Computed values

Crystal & Symmetry & Theory & Remark & Net magnetic moment per formula unit [μB] \\
\hline
FeCo₃ & Immm & r2SCAN & - & 8.6 \\
KOsF₆ & R3̄m & PBEsol & another spin order may be lower & 3.00 \\
La₆As₅Se & C2/m & r2SCAN & - & 0.00 \\
Ca₂NiAlO₅ & Ima2 & r2SCAN & - & 1.00 \\